Computed values

Q: What does MACE-MPA-0+D3(BJ) (machine-learned potential) give for PbSbNO2 [Ima2, No. 46] (remark: without LO-TO splitting)?
A: The highest zone-center phonon frequency is 754 cm⁻¹.

Task: estimate the r2SCAN meta-GGA result for Nb2ZrSi2 [P4/mbm, No. 127].
Answer: bulk modulus 180 GPa

Task: estimate the HSE06 hybrid DFT result for Sr3Al2(SeO3)6 [R-3c].
Answer: calculated least direct gap 5.51 eV and calculated band gap with spin-orbit coupling 5.39 eV

Q: What does DFT (PBEsol) give for Ta2ZrHfSi2 [Fmm2, No. 42]?
A: The lowest optical phonon at the zone centre (negative if imaginary) is 115.8 cm⁻¹, the electron-phonon coupling constant λ is 0.363 and the electrons' mean free path at 300 K is 5.648 nm.